Task: estimate the r2SCAN result for monoclinic Sr₃Au₈Al₃ [C2/m].
Answer: real part of the relative permittivity at 633 nm -10 and imaginary part of the dielectric constant at a wavelength of 633 nm 14

Q: What does PET-MAD-S 1.6+D3(BJ) (machine-learned potential) give for rhombohedral Al₂NP [R3m]?
A: The Voigt–Reuss–Hill shear modulus is 68.43 GPa, the Hill Young's modulus EH is 173.5 GPa, the single-crystal elastic constant C11 is 209.8 GPa, the single-crystal elastic constant C12 is 61.01 GPa, the single-crystal elastic constant C13 is 74.22 GPa and the single-crystal elastic constant C33 is 300.2 GPa.

Task: estimate the r2SCAN result for orthorhombic MgHf₂In₃ [Cmmm].
Answer: wavelength of the dip in reflectivity 610 nm and reflectivity at the dip wavelength 52 %

Experimentally, HfF4 (C2/c) has a size of the birefringence of 0.04 (at 589 nm).
Q: What does r2SCAN shifted to the HSE06 gap give for monoclinic hafnium(IV) fluoride (HfF₄) [P2₁/c]?
A: The n(0) is 1.59, the electronic dielectric constant is 2.53, the n(589 nm) is 1.60, the optical birefringence (λ → ∞) is 0.015, the optical birefringence at 589 nm is 0.016 and the Abbe number is 92.

Task: estimate the r2SCAN result for ZrRhPdGa [I-4m2].
Answer: shear modulus of elasticity 48.9 GPa, Young's modulus (Y) 134 GPa, Poisson's coefficient ν 0.38, mass density 9.69 g/cm3, bulk modulus (K) 179 GPa and universal anisotropic index 4.9

Q: What does r2SCAN give for trigonal SrYPt₂Ga₂ [P-3m1]?
A: The Ga 4p PDOS per atom integrated over occupied states is 2.4 and the EF-referenced center of mass of the occupied Ga 4p partial DOS is -2.64 eV.

Task: estimate the r2SCAN+rVV10 result for tetragonal Cs₅AuBr₄ [I4/mmm].
Answer: me* 0.51 m₀

Task: estimate the r2SCAN result for trigonal Zr₂GeO₆ [P321].
Answer: magnetization M 0.00 μ_B/atom

Task: estimate the r2SCAN + SOC result for rhombohedral Y₃Fe₈Ni [R-3m].
Answer: MAE per unit volume -0.74 MJ/m³, MAE -0.097 meV per magnetic atom and spin contribution to the magnetization 1.15 T

Task: estimate the r2SCAN+U result for MnP2O6 [C2/c] (at 600 K).
Answer: frequency at which the normalised accumulated lattice thermal conductivity for 100 nm crystallites reaches 50% 165 cm⁻¹ and frequency at which the normalised accumulated lattice thermal conductivity for 100 nm crystallites reaches 90% 936 cm⁻¹

Q: What does r2SCAN give for monoclinic AuInP₂ [C2/m]?
A: The Im ε_inter at ħω = 3 eV is 12 and the Im ε_inter at ħω = 5 eV is 9.1.

Q: What does r2SCAN+rVV10 give for 1T-hafnium(IV) selenide [P-3m1] (300 K)?
A: The median mean free path Λ of thermal energy carriers is 70 nm, the median group velocity of heat-carrying phonons is 2.5 km s⁻¹ and the median lifetime of heat-carrying phonons is 23 ps.